Simulation summary

formula	space group	system	functional	remark	result
Al₅Pt₄Cu	#83	-	DFT (r2SCAN)	-	ρ_calc 11.50 g/cm³; mean nearest-neighbor separation 2.616 Å; a 6.658 Å; unit cell dimension c 3.188 Å; mean distance d_avg of the 14 nearest atoms from the Cu site 2.791 Å
Fe3Ir	P63/mmc	-	DFT (PBEsol)	-	near-Fermi-level density of states (DOS, window half-width ≈ 0.4 eV) 1.285 states/eV per atom
In₀.₂₅Gd₁.₇₅O₃	#206	random alloy	DFT (r2SCAN)	-	heat of formation -3.5 eV atom⁻¹
Ag2GaAlO4	P-3m1	Al 2p3/2 core level	hybrid DFT (HSE06)	-	EB measured from E_VBM 71.96 eV
MoSb2O6	P-1	-	DFT (r2SCAN)	-	C24 3.6 GPa; C25 0.3 GPa; C26 8.9 GPa; C34 -5.8 GPa; C35 -1.8 GPa; C36 -9.9 GPa
Sr2FeIr2	Immm	-	DFT (r2SCAN)	-	average Bader charge of Sr 1.29 e; average Bader charge of Fe 0.16 e; average Bader charge of Ir -1.37 e
SnLi₅As₃	#15	-	DFT (r2SCAN)	-	DOS(EF) (with SOC) 0.10 per eV per atom
Ni2AuGa	P4/mmm	-	WC	-	calculated bandgap 0.0 eV
BiAu₃	#194	-	DFT (r2SCAN)	-	imaginary part of the interband dielectric function at 0.5 eV 68; imaginary part of the interband dielectric function at 0.75 eV 47; imaginary part of the interband dielectric function at 1 eV 56; imaginary part of the interband dielectric function at 1.25 eV 48; imaginary part of the interband dielectric function at 1.5 eV 34; imaginary part of the interband dielectric function at 2 eV 22
Al₂InVSr₂S₈	#111	-	SCAN	-	net magnetic moment μ 0.1 Bohr magnetons per atom
Cu₄Pt	#87	-	DFT (r2SCAN)	-	CIELAB lightness L* 82; CIELAB a* 0.00; color parameter b* 5; chroma C* 5
ZrMgSc₁₄	#38	-	DFT (r2SCAN)	-	average Bader charge of Sc 0.33 e; average Bader charge of Mg -1.01 e; average Bader charge of Zr -3.15 e
Al₇Mn₅Y	#8	-	DFT (r2SCAN)	-	principal EFG component Vzz at the Y site 3.18 ×10²¹ V/m²; quadrupole asymmetry parameter for yttrium 0.39
glassy Ta₀.₆₉Zr₀.₃₁O₂.₃₄₅	-	-	r²SCAN+rVV10	a learned potential made the glass	density d 7.03 g/cm³
TiMoC2	R3m	Mo and Ti on each other's sites, charge: 0	DFT (r2SCAN)	-	close anti-site pair energy 1.65 eV
PNF2	Cmc21	-	r²SCAN+rVV10	-	principal EFG component Vzz at the F site 17.3 ×10²¹ V/m²; quadrupole asymmetry parameter for fluorine 0.02
Pt₆VTa	#65	+1.6% biaxial strain in the (001) plane	PET-OMat-S (machine-learned potential)	-	lowest zone-center optical phonon frequency (negative if imaginary) 46.87 cm-1
antimonene on In2Se3-tet	-	-	r²SCAN+rVV10 with HSE06 band edges	this method failed a lab check: barrier for holes	band offset VBM(bottom layer) − VBM(top layer) -0.553 eV
In₄Au₄Mg₃	#71	-	DFT (r2SCAN)	-	imaginary part of the interband dielectric function at 0.5 eV 136; imaginary part of the interband dielectric function at 0.75 eV 83; imaginary part of the interband dielectric function at 1 eV 62; imaginary part of the interband dielectric function at 1.25 eV 43; imaginary part of the interband dielectric function at 1.5 eV 32; imaginary part of the interband dielectric function at 2 eV 15
La₂H₄S	#166	-	DFT (r2SCAN)	-	average Bader charge of La 1.89 e; average Bader charge of H -0.62 e; average Bader charge of S -1.29 e
PrBS₃	#33	-	DFT (r2SCAN)	-	C44 40.1 GPa; C55 35.3 GPa; C66 28.0 GPa
glassy Si₀.₁₇Se₀.₈₃	-	-	r²SCAN+rVV10	a learned potential made the glass	density d 3.76 g/cm³
La2CoPt3Si4	P-4m2	-	DFT (r2SCAN)	-	logarithmic volume derivative of the magnetic moment 1.39; modulus of hydrostatic compression 143 GPa
Cr₃FeTb₄O₁₂	#10	-	r²SCAN+rVV10	4f moments left out	net magnetic moment μ 0.0 Bohr magnetons per atom